When monoclinic HfSe2 (P21/c) is calculated with vdW-DF3-opt2, the unit cell volume (Z = 4) is 273.4 Å³ and the volume per atom is 22.79 Å³.

When tetragonal TiZrN2 (P4/mmm) is calculated with MACE-MPA-0 (machine-learned potential), the unit cell volume is 44.51 Å³ and the number of atoms in the cell is 4.

When orthorhombic Ga3PtSc2 (Pmm2) is calculated with DFT (r2SCAN), the unit cell volume (6 atoms) is 105.7 Å³ and the volume per atom is 17.62 Å³.

When TiRh2In (Fm-3m) is calculated with hybrid DFT (HSE06), the unit cell volume is 245.9 Å³, the number of formula units Z is 4 and the volume per atom is 15.37 Å³.

We ran DFT (PBE) on tetragonal Pb2Co2Y (I4/mmm) and found that its unit cell volume (Z = 2) is 212.7 Å³.

We ran DFT (r2SCAN) on cubic PtO2 (Pa-3) and found that its unit cell volume is 119.0 Å³ and its number of formula units Z is 4.

When hexagonal TiNi6SiGe3 (P-6m2) is calculated with HSEsol, the unit cell volume (Z = 1) is 132.3 Å³.

We ran SevenNet-l3i5 (machine-learned potential) on orthorhombic CoWGe (Pnma) (remark: doubtful: it relaxed to a cell whose proportions differ from the given one's by over 8%) and found that its unit cell volume (12 atoms) is 161.1 Å³.

We ran optPBE-vdW on Cu3Al3SiSe8 (P-4) and found that its unit cell volume is 348.5 Å³ and its number of formula units Z is 1.

We ran DFT (PBEsol) on orthorhombic In2Al2N2PAs (Pmm2) and found that its unit cell volume (8 atoms) is 141.0 Å³.

We ran DFT (r2SCAN) on MgHgSi (F-43m) and found that its unit cell volume (Z = 4) is 252.5 Å³.

When 4H-Si (P63/mmc) is calculated with PET-MAD-S 1.6 (machine-learned potential), the unit cell volume is 161.5 Å³ and the number of atoms in the cell is 8.

We ran DFT (r2SCAN) on tetragonal RhMgH (I4/mmm) and found that its unit cell volume is 263.5 Å³ and its number of formula units Z is 8.

When tetragonal SnTiSr3O7 (I4mm) is calculated with DFT (r2SCAN), the unit cell volume (24 atoms) is 326.0 Å³.

We ran DFT (r2SCAN) on orthorhombic SnZnBa2 (Imm2) and found that its unit cell volume is 270.7 Å³, its number of atoms in the cell is 8 and its volume per atom is 33.84 Å³.

When trigonal W3HfSe7Te (P3m1) is calculated with rVV10, the unit cell volume (12 atoms) is 275.6 Å³.